| formula | space group | system | functional | phase-matched effective d at 532 nm in the best direction [pm/V] | phase-matched d²/n³ at 532 nm [pm²/V²] | powder's d at 532 nm [pm/V] | largest d for like polarisations at 532 nm [pm/V] |
|---|---|---|---|---|---|---|---|
| LiBrO3·H2O | P1 | wavelength: 532 | at 532 nm, r²SCAN carried to HSE06's gap by Miller's rule | 3.71 | 3.445 | 3.95 | 8.58 |